Calculated properties

According to r2SCAN meta-GGA, Pd₂PtSb (F4̄3m) has a Pd–Pd nearest-neighbor distance of 2.77 Å, a shortest Pd–Pt bond length of 2.77 Å and a shortest Pd–Sb bond length of 2.77 Å.

According to HSE06 hybrid DFT, a hydrogen interstitial neighboring silicon-site vanadium in 4H-silicon carbide has a (-1/-2) CTL above the VBM of 2.51 eV and a (-1/-2) CTL below the CBM of 0.63 eV.